DFT results

Calculations on CsLiZnF6 (P-31c, #163) with PET-MAD-S 1.6 (machine-learned potential) yield a unit cell volume (18 atoms) of 297.9 Å³. With r²SCAN+D3(BJ), we obtain for Zr3S2Se4 (R3) a unit cell volume (hexagonal axes) of 665.6 Å³, a number of formula units Z of 3 and a volume per atom of 24.65 Å³. With r²SCAN+rVV10, we obtain for Zr6P2O (C2/m) a unit cell volume of 317.5 Å³ and a number of formula units Z of 2. Calculations on K2CuAuCl6 (C2/m, #12) with HSEsol yield a unit cell volume of 531.4 Å³ and a number of atoms in the cell of 20. Calculations on Sr5Bi3O (Pnma) with DFT-r2SCAN yield a unit cell volume (36 atoms) of 1252 Å³. Calculations on TaNbN2 (P2/m, #10) with PET-OMat-S (machine-learned potential) yield a unit cell volume of 132.1 Å³ and a number of formula units Z of 3. With r²SCAN+U, we obtain for Mn3NpO6F2 (C2/m) a unit cell volume (24 atoms) of 296.2 Å³. With r²SCAN+rVV10, we obtain for C4H14Cl2N2OV (C2/c, #15) a unit cell volume (Z = 4) of 931.2 Å³. With rVV10, we obtain for Li2Ba2SbBi (P-6m2, #187) a unit cell volume of 197.7 Å³ and a number of formula units Z of 1. With PET-OMat-S+D3(BJ) (machine-learned potential), we obtain for Ga4Te2SeS (P3m1, #156) a unit cell volume (8 atoms) of 211.5 Å³ and a volume per atom of 26.44 Å³. With GFN1-xTB (tight binding), we obtain for AlB7N8 (Pmm2) (remark: doubtful: it relaxed to a cell whose proportions differ from the given one's by over 8%) a unit cell volume of 171.0 Å³ and a number of atoms in the cell of 16. Calculations on CdCu3S4 (P3m1, #156) with DFT-PBEsol yield a unit cell volume of 298.4 Å³ and a number of atoms in the cell of 16. With PET-MAD-S 1.6 (machine-learned potential), we obtain for SrMg2AlGe (I4mm, #107) a unit cell volume (30 atoms) of 730.6 Å³. With HSE12s, we obtain for MgCdRh8Zn4Ge2 (I4/mmm) a unit cell volume of 440.3 Å³ and a number of formula units Z of 2. Calculations on antimony(III,V) oxide (Pna21, #33) with HSE06+D3 yield a unit cell volume of 302.4 Å³ and a number of atoms in the cell of 24. With DFT-r2SCAN, we obtain for TiCrAs (P-62m, #189) a unit cell volume of 134.3 Å³ and a number of atoms in the cell of 9.